Simulation summary

With DFT (PBEsol), we obtain for tetragonal Hf1 Ir1 Sb1 [P4/nmm] a ΔE vs. F-43m order of 322.8 meV per atom.